Calculated properties

At the DFT (r2SCAN) level, LiSrLaH6 [No. 216] shows a unit cell volume (Z = 4) of 394.2 Å³.

At the optB88-vdW level, Cu2In [No. 63] shows a unit cell volume (Z = 4) of 187.5 Å³ and a volume per atom of 15.62 Å³.

At the DFT (LDA) level, 2H-BaMnO3 [No. 194] shows a unit cell volume (10 atoms) of 125.1 Å³.

At the DFT (r2SCAN) level, Ce2Ni3Os [No. 166] shows a unit cell volume (hexagonal axes, Z = 3) of 283.7 Å³.

At the TM level, Hf2MoAg [No. 123] shows a unit cell volume (Z = 1) of 74.33 Å³.

At the r2SCAN+rVV10 level, C10H8N6 [No. 14] shows a unit cell volume (48 atoms) of 457.4 Å³ and a volume per atom of 9.530 Å³.

According to r2SCAN+rVV10, LiGaI3 [No. 162] has a unit cell volume (Z = 2) of 344.2 Å³ and a volume per atom of 34.42 Å³.

At the DFT (r2SCAN) level, Sn2HgSeTe2 [Imm2] shows a unit cell volume of 354.4 Å³ and a number of atoms in the cell of 12.

According to DFT (r2SCAN), Ti2InC [P63/mmc] has a unit cell volume (8 atoms) of 120.1 Å³.

According to rev-vdW-DF2, MgPd2Zn3 [No. 191] has a unit cell volume of 97.21 Å³, a number of formula units Z of 1 and a volume per atom of 16.20 Å³.

According to DFT-PBEsol, MgCdCu [No. 129] has a unit cell volume of 102.3 Å³ and a number of formula units Z of 2.

According to r2SCAN+rVV10, C16H14Cl2O2 [No. 2] has a unit cell volume of 688.8 Å³, a number of atoms in the cell of 68 and a volume per atom of 10.13 Å³.

According to hybrid DFT (HSE06), BaLaNO [No. 29] has a unit cell volume of 376.0 Å³ and a number of formula units Z of 4.

According to EAM (force field), MoAl5 [No. 182] has a unit cell volume (12 atoms) of 204.5 Å³.

According to DFT (r2SCAN), MgGeSb2 [No. 160] has a unit cell volume (hexagonal axes, 12 atoms) of 383.8 Å³.

According to PBE+D3(BJ), BiSb3Te6 [No. 6] has a unit cell volume of 321.0 Å³ and a number of formula units Z of 1.

According to hybrid DFT (HSE06), Mg2PbSiAs4 [I-4] has a unit cell volume (Z = 2) of 418.8 Å³.

According to HSEsol, ordered Ba1.5Ca1.5PS2 [No. 189] has a unit cell volume (12 atoms) of 325.6 Å³ and a volume per atom of 27.13 Å³.

According to r2SCAN+rVV10, BiPd2ZrS6 [No. 6] has a unit cell volume of 872.4 Å³, a number of atoms in the cell of 40 and a volume per atom of 21.81 Å³.

According to DFT-PBEsol, Cd5SSeTe3 [No. 160] has a unit cell volume (hexagonal axes) of 930.1 Å³, a number of formula units Z of 3 and a volume per atom of 31.00 Å³.

According to PET-OMAD-S+D3(BJ) (machine-learned potential), B1 BaTe has a unit cell volume (Z = 4) of 319.8 Å³.

At the DFT (LDA) level, PbZrS3 [No. 62] shows a unit cell volume of 444.9 Å³ and a number of atoms in the cell of 20.

At the r2SCAN+D3(BJ) level, C4H4BI3N2 [No. 2] shows a unit cell volume (28 atoms) of 481.8 Å³ and a volume per atom of 17.21 Å³.

According to MACE-MPA-0 (machine-learned potential), ZnCoTe2 [Pmmm] has a unit cell volume of 84.36 Å³, a number of atoms in the cell of 4 and a volume per atom of 21.09 Å³.